Calculated properties

| compound | space group | theory | largest coupling of a longitudinal thickness vibration [%] | largest longitudinal piezoelectric strain coefficient [pC/N] | largest longitudinal piezoelectric stress coefficient [C/m²] | largest transverse coefficient e31,f of a clamped film [C/m²] | largest longitudinal piezoelectric voltage coefficient [mV m/N] | largest harvesting figure e31,f²/ε [GPa] |
|---|---|---|---|---|---|---|---|---|
| CdAlAsSe | Pca21 | DFT-r2SCAN | 0.1 | 2.0 | 0.12 | 0.17 | 21.4 | 0.3 |